Simulation summary

Within r²SCAN, Ta3B4 (space group No. 71) is found to have an energy above hull of 0.0 meV/atom, a cohesive energy of 7.77 eV/atom, a states at Fermi level of 0.24 per eV per atom, an unenhanced Sommerfeld coefficient of 4.06 mJ/(mol K²), a density of 13.49 g/cm³ and a formation energy with spin-orbit coupling of -0.826 eV/atom. Experiment gives Ta3B4 (Immm) a density of 13.69 g/cm³ (D7b, X-ray density). Hf4InC2P (space group No. 187) was studied in r²SCAN, where its energy above hull equals 47 meV/atom, its cohesive energy equals 6.82 eV/atom, its states at Fermi level equals 0.36 per eV per atom, its unenhanced Sommerfeld coefficient equals 6.80 mJ/(mol K²), its density equals 11.18 g/cm³ and its formation energy with spin-orbit coupling equals -1.015 eV/atom. Y3Mg2Pd3In (space group No. 38) was studied in r²SCAN, where its energy above hull equals 0.0 meV/atom, its cohesive energy equals 4.15 eV/atom, its states at Fermi level equals 0.67 per eV per atom, its unenhanced Sommerfeld coefficient equals 14.13 mJ/(mol K²) and its density equals 6.37 g/cm³. ZrNb4Ru5 (space group P4/mmm) was studied in r²SCAN, where its energy above hull equals 82 meV/atom, its cohesive energy equals 6.60 eV/atom, its states at Fermi level equals 1.02 per eV per atom, its unenhanced Sommerfeld coefficient equals 24.1 mJ/(mol K²) and its density equals 9.98 g/cm³.